Compound  Space group  System  Functional  Result
Cs5SiBiAs2  No. 11  temperature: 300  Boltzmann equation in r2SCAN  r2SCAN direction-averaged lattice thermal conductivity κL at room temperature 0.20 W/(m·K); minimum principal component of κph(300 K) from the BTE at the r²SCAN level 0.15 W/(m·K); ratio of largest to smallest principal lattice thermal conductivity at room temperature from the phonon Boltzmann equation at the r²SCAN level 1.79; ⟨Γ/ω⟩ (phonon BTE, r2SCAN, 300 K) 7.05 %; fraction of the phonon thermal conductivity carried by interband tunneling at room temperature (r2SCAN BTE) 49.78 %
HfTiZn  P4/nmm  -  DFT (PBEsol)  average volume per atom 17.4 Å³/atom
Fr2OsO2F4  C2/m  -  r2SCAN meta-GGA  energy above the hull (EAH) 0.0 meV atom⁻¹; crystal density 6.87 g/cc; spin-orbit-corrected formation energy per atom -2.223 eV/atom
AgGa5  P4/mmm  -  r2SCAN meta-GGA  average QTAIM atomic volume of Ag 18.3 Å³; average QTAIM atomic volume of Ga 17.3 Å³